Computed values

| Crystal | Space group | Theory | Remark | Volume [Å³ per atom] |
|---|---|---|---|---|
| tetragonal ZrAu₄ | I4/m | DFT-PBEsol | - | 17.5 |
| Zr5CrN6 | C2/m | DFT-HSE06 | not the ground state | 11.4 |